Calculated properties

Q: What does r2SCAN meta-GGA give for D0a NbNi<sub>3</sub>?
A: The permittivity at 633 nm (ε1) is 11 and the permittivity at 633 nm (ε2) is 34.

Task: estimate the r²SCAN+rVV10 result for InSb<sub>3</sub>O<sub>6</sub> in Ia-3.
Answer: calculated band gap 2.16 eV

Q: What does r²SCAN+rVV10 give for CdF<sub>2</sub>(110) (Fm-3m) on CuGaS<sub>2</sub>(101) (I-42d), fit 2?
A: The work of separation is 0.979 J/m², the shortest distance across is 1.86 Å and the interface dipole is -1.21 eV.

Task: estimate the r²SCAN with HSE06 band edges result for the sulfur self-interstitial in zinc blende ZnS (under the most favorable growth conditions for the defect).
Answer: formation energy with Fermi level in mid gap 2.52 eV